When tetragonal Tl₂CdPbS₄ [P4₂/mcm, #132] is calculated with PBEsol, the cell volume (Z = 2) is 378.2 Å³.

We ran PBE on C14 ScFe2 [P63/mmc] and found that its cell volume is 168.2 Å³, its number of formula units Z is 4 and its volume per atom is 14.02 Å³.

We ran r2SCAN on orthorhombic LiGe₂As₃ [Imm2, #44] and found that its cell volume (Z = 2) is 276.2 Å³.

We ran TPSS on cubic PbTiSe₃ [Pm-3m, #221] and found that its cell volume (Z = 1) is 123.9 Å³.

We ran HSE06+D3 on CdI2-type calcium iodide and found that its cell volume is 126.6 Å³ and its number of atoms in the cell is 3.

When ZrTiC2 [R-3m] is calculated with PBEsol, the cell volume (hexagonal axes) is 136.1 Å³, the number of atoms in the cell is 12 and the volume per atom is 11.34 Å³.

When B20 RuGe [P2₁3, #198] is calculated with r2SCAN, the cell volume (8 atoms) is 114.6 Å³.

We ran r2SCAN on cubic TiPdGe [F-43m, #216] and found that its cell volume (12 atoms) is 207.2 Å³.

We ran r2SCAN on trigonal ordered Rb₀.₅Li₀.₅Cl [P3₁21, #152] and found that its cell volume is 353.2 Å³, its number of atoms in the cell is 12 and its volume per atom is 29.43 Å³.

When tetragonal Sr₂AuCrO₄ [P4/mmm, #123] is calculated with PBE (remark: not the ground state), the cell volume is 120.8 Å³ and the number of atoms in the cell is 8.

When hexagonal GeTe (germanium telluride) [P6₃mc, #186] is calculated with r2SCAN+rVV10, the cell volume is 134.9 Å³ and the number of atoms in the cell is 4.

When rhombohedral AlB₃N₃As [R3m, #160] is calculated with GFN1-xTB (tight binding), the cell volume (hexagonal axes) is 219.1 Å³, the number of atoms in the cell is 24 and the volume per atom is 9.129 Å³.